First-principles data

[r2SCAN] B1 Ga1 Mg2 O5 (space group P2/m, monoclinic): total spin moment = 0.00 μB/formula unit
[r2SCAN] Ge1 Mg1 N5 Sc3 (space group R3m, rhombohedral): total spin moment = 0.00 μB per formula unit
[HSE06] Cl3 Lu1 N1 Y1 (space group P21/m, monoclinic): net magnetic moment = 0.00 μB per formula unit
[r2SCAN] Mg3ZrAg4 (space group P4/mmm): magnetic moment = 0.78 μB per formula unit
[r2SCAN+rVV10] LiAgB2O4 (space group P1): net moment = 0.00 μB per formula unit
[r2SCAN] Br3 Cl2 Na3 O4 (space group C2/m, monoclinic): total magnetic moment = 0.00 μB per formula unit
[r2SCAN] As3 Bi1 Mn2 Sr2 (space group Pmmn, orthorhombic): total magnetic moment = 0.00 μB per formula unit
[LAK] FeCoNi2 (space group F-43m): total spin moment = 6.26 μB per formula unit